Simulation summary

When trigonal Ga5In3Sb8 (#156) is calculated with MACE-MPA-0 (machine-learned potential), the cell volume V is 513.3 Å³, the number of formula units Z is 1 and the volume per atom is 32.08 Å³.
When trigonal Ca5S6Sn (#164) is calculated with HSE06+D3, the cell volume V (12 atoms) is 268.7 Å³.
When rhombohedral PaS8Zr4 (#166) is calculated with r²SCAN, the cell volume V (hexagonal axes) is 869.3 Å³, the number of formula units Z is 3 and the volume per atom is 22.29 Å³.
We ran HSE12s on Ga5Te6 (C2/m) and found that its cell volume V is 573.3 Å³, its number of atoms in the cell is 22 and its volume per atom is 26.06 Å³.
We ran r²SCAN on stannite CdCu2SnTe4 and found that its cell volume V is 484.2 Å³ and its number of formula units Z is 2.
When MgN6 (Fddd) is calculated with HISS (remark: doubtful: it relaxed to a cell whose proportions differ from the given one's by over 8%), the cell volume V (56 atoms) is 1083 Å³.
We ran PBE on rhombohedral AlN2Sc (#160) and found that its cell volume V (hexagonal axes, 12 atoms) is 151.8 Å³.
We ran SOGGA on rhombohedral AlAs4In3 (#160) and found that its cell volume V (hexagonal axes) is 637.3 Å³, its number of formula units Z is 3 and its volume per atom is 26.56 Å³.
We ran PBE on monoclinic Al2Cd3O8Sn (#8) and found that its cell volume V is 357.4 Å³ and its number of formula units Z is 2.
When orthorhombic O3Sb2 (#45) is calculated with r2SCAN+D4, the cell volume V (Z = 4) is 332.2 Å³ and the volume per atom is 16.61 Å³.
We ran PBEsol on zinc-blende HPd and found that its cell volume V (8 atoms) is 72.72 Å³.
We ran MS1 on hexagonal MgY5 (#187) and found that its cell volume V (6 atoms) is 196.0 Å³ and its volume per atom is 32.67 Å³.
When rhombohedral CuO3Ta (#167) is calculated with r2SCAN+U+rVV10, the cell volume V (hexagonal axes) is 329.4 Å³, the number of atoms in the cell is 30 and the volume per atom is 10.98 Å³.
We ran PBE on monoclinic Mo4Nb3TaW4 (#8) and found that its cell volume V is 398.3 Å³, its number of atoms in the cell is 24 and its volume per atom is 16.60 Å³.
When rhombohedral BMnO3 (#167) is calculated with LDA, the cell volume V (hexagonal axes, 30 atoms) is 254.6 Å³.
We ran Buckingham (force field) on anatase TiO2 (I41/amd) and found that its cell volume V is 136.0 Å³ and its number of formula units Z is 4.
We ran BLYP on tetragonal perovskite BaO3Ti and found that its cell volume V (5 atoms) is 71.17 Å³.
When hexagonal Sb3Sc2Zr3 (#193) is calculated with r²SCAN, the cell volume V (Z = 2) is 357.1 Å³.
We ran r2SCAN+U+rVV10 on MnF2 (Pa-3) and found that its cell volume V is 142.6 Å³ and its number of atoms in the cell is 12.
When orthorhombic As2GaIn2P (#44) is calculated with optB88-vdW, the cell volume V (12 atoms) is 322.1 Å³.
We ran PBEsol on orthorhombic AuPdRuV (#47) and found that its cell volume V (Z = 1) is 57.28 Å³.
We ran r²SCAN on hexagonal BaLiP (#187) and found that its cell volume V (3 atoms) is 76.32 Å³.
When monoclinic Cl2CuH4O2 (#12) is calculated with PET-OMat-S (machine-learned potential) (remark: not the ground state), the cell volume V is 244.8 Å³, the number of atoms in the cell is 18 and the volume per atom is 13.60 Å³.
We ran r2SCAN+rVV10 on hcp Ho and found that its cell volume V is 62.14 Å³ and its number of atoms in the cell is 2.